La3ONTe2 (Pnma) / r²SCAN+rVV10 / energy above hull 12 meV/atom / cohesive energy 6.04 eV/atom / density 6.19 g/cm³ / formation energy with spin-orbit coupling -2.417 eV/atom